HSE06 run on LiPbPO4 [Pna21] finished: calculated band gap = 4.79 eV
r²SCAN run on I1 O6 Pd1 Sr1 [C2] finished: field gradient Vzz (Sr) = -4.99 ×10²¹ V/m², field gradient's asymmetry (Sr) = 0.09, quadrupole coupling size (Sr) = 36.8 MHz, highest NQR line (Sr) = 6.13 MHz, field gradient Vzz (I) = 3.66 ×10²¹ V/m², field gradient's asymmetry (I) = 0.42
r²SCAN+rVV10 run on rhombohedral Bi (01-12) with a cubic Nb3Al2C (110) overlayer finished: work of separation = 1.76 J/m², shortest distance across = 2.74 Å, contact potential = -0.104 eV
r²SCAN run on SrBAsO5 [P3121] finished: calculated least direct gap = 4.27 eV
r²SCAN run on Ga2 La1 Mg3 [C2/m], (20-1) facet finished: surface energy = 0.87 J/m2
HSE06 run on Cl4 Cs1 Li1 Pb1 [P2_1/m] finished: calculated band gap = 4.95 eV
r²SCAN with HSE06 band edges run on cubic In2Ge2O7, germanium-on-indium antisite defect, defect formation energy minimized over growth conditions (remark: further charges may be stable) finished: formation energy with Fermi level at valence band top (charge +1) = -1.17 eV, formation energy with Fermi level at valence band top (charge -1) = 4.81 eV
r²SCAN run on O12 Pr3 Sb5 [I-43m] finished: hydrostatic bulk modulus = 61.8 GPa